Simulation summary

At the DFT (r2SCAN) level, CrMgSn₄ [I4/mcm] shows an elastic constant (C11) of 94.2 GPa, an elastic constant (C12) of 29.9 GPa, an elastic constant (C13) of 30.3 GPa, an elastic constant (C33) of 97.9 GPa, an elastic constant (C44) of 21.1 GPa and an elastic constant (C66) of 26.7 GPa.
According to DFT (r2SCAN), tau7-Al₃Fe₂Si₃ has a shear modulus of 99.7 GPa, a Young's modulus of 247 GPa, a Poisson ratio of 0.24, a density of 4.43 g/cm³, a hydrostatic bulk modulus of 155 GPa and a universal anisotropy index of 0.29.
According to DFT (r2SCAN), Cl₂O₆Pb₃Se₂ [C2/c] has a shear modulus of 18.1 GPa, a Young's modulus of 45.4 GPa, a Poisson ratio of 0.26, a density of 6.35 g/cm³, a hydrostatic bulk modulus of 27.3 GPa and a universal anisotropy index of 1.2.
According to DFT (r2SCAN), MgPd₂Si₂Sr [P3̄m1] has a field gradient Vzz (Si) of 2.09 ×10²¹ V/m² and a field gradient's asymmetry (Si) of 0.00.
According to DFT (r2SCAN), F₄KSb [Pmmn] has an electron mass (along c) of 1.5 m_e, an electron mass (along a) of 17 m_e and an electron mass (along b) of 33 m_e.
According to HSE06+D3, ilmenite ferrous titanate [R3̄] (remark: D3 may have made this false) has a calculated least direct gap of 2.33 eV.
At the r²SCAN + spin-orbit coupling level, C₂₄H₁₆F₄N₂O₄ [P1̄] shows a valence spin splitting of 0.00 meV, a valence spin splitting coefficient α of 0.00 eV Å, a conduction spin splitting of 0.00 meV and a conduction spin splitting coefficient α of 0.00 eV Å.
At the DFT-PBEsol level, Ti5Pd6Al [Immm] shows a calculated band gap of 0.00 eV.